Compound	Symmetry	Functional	Remark	Result
Rb<sub>2</sub>AgAsCl<sub>6</sub>	I4/m, #87	r2SCAN+rVV10	-	unit cell volume 535.0 Å³; number of atoms in the cell 20
GaBNAs	P-6m2, #187	r2SCAN+D3(BJ)	-	unit cell volume (Z = 1) 64.34 Å³
La<sub>2</sub>Pd<sub>4</sub>ZnHg<sub>3</sub>	C222, #21	r2SCAN	-	unit cell volume 433.4 Å³; number of formula units Z 2
Cs3NiO2(O2)	P21/c	r2SCAN+U	-	unit cell volume 820.5 Å³; number of atoms in the cell 32; volume per atom 25.64 Å³
Ti4CN3	Pmmm	GFN1-xTB (tight binding)	-	unit cell volume (16 atoms) 150.1 Å³
KLiPbCl<sub>6</sub>	R3, #146	r2SCAN+rVV10	-	unit cell volume (hexagonal axes) 731.7 Å³; number of atoms in the cell 27
Y<sub>5</sub>Ti<sub>3</sub>N<sub>8</sub>	R-3m, #166	r2SCAN	-	unit cell volume (hexagonal axes) 597.5 Å³; number of atoms in the cell 48; volume per atom 12.45 Å³
Be<sub>5</sub>Hf	P6/mmm, #191	LDA	-	unit cell volume (Z = 1) 58.04 Å³; volume per atom 9.674 Å³
SeO<sub>2</sub>	C2/c, #15	BEEF-vdW	-	unit cell volume 206.7 Å³; number of atoms in the cell 12
NiHgF<sub>6</sub>	R-3, #148	r2SCAN+rVV10	-	unit cell volume (hexagonal axes, Z = 3) 291.6 Å³
GeSi<sub>2</sub>N<sub>4</sub>	Pm, #6	PBEsol	-	unit cell volume 155.0 Å³; number of formula units Z 2; volume per atom 11.07 Å³
RuAg	R-3m, #166	LDA	doubtful	unit cell volume (hexagonal axes) 87.45 Å³; number of formula units Z 3; volume per atom 14.58 Å³
MoRuHg	I4mm	PET-OMAD-S (machine-learned potential)	-	unit cell volume (6 atoms) 97.05 Å³
Sr<sub>2</sub>Ca<sub>3</sub>O<sub>5</sub>	C2/m, #12	r2SCAN	-	unit cell volume 303.2 Å³; number of formula units Z 2
Ti<sub>2</sub>HfVGe<sub>2</sub>	P-4m2, #115	vdW-DF3-opt2	-	unit cell volume (Z = 1) 98.23 Å³
Ca4CuNi3Si8	C2/m	HSE06	-	unit cell volume (32 atoms) 562.7 Å³; volume per atom 17.58 Å³
PbHgSeTe	Pmm2, #25	WC	-	unit cell volume (Z = 1) 148.9 Å³
Cu<sub>2</sub>AuGaTe<sub>4</sub>	I-42m, #121	r2SCAN+rVV10	-	unit cell volume 429.4 Å³; number of atoms in the cell 16
BaSrW<sub>2</sub>O<sub>8</sub>	I-4, #82	r2SCAN+rVV10	-	unit cell volume 371.3 Å³; number of formula units Z 2
CuAu-ordered Ga<sub>2</sub>AsP	-	GFN1-xTB (tight binding)	-	unit cell volume 92.68 Å³; number of formula units Z 1
Mg<sub>3</sub>LuSc<sub>2</sub>N<sub>3</sub>O<sub>3</sub>	C2/m, #12	HISS	-	unit cell volume 261.8 Å³; number of formula units Z 2
CuCr<sub>2</sub>O<sub>7</sub>	C2, #5	r2SCAN+U	-	unit cell volume (Z = 2) 266.4 Å³
K<sub>3</sub>InPu<sub>2</sub>O<sub>9</sub>	P-3m1, #164	r2SCAN	-	unit cell volume (Z = 1) 222.6 Å³
NaWSi<sub>2</sub>	Cmcm, #63	r2SCAN	-	unit cell volume (16 atoms) 289.4 Å³; volume per atom 18.09 Å³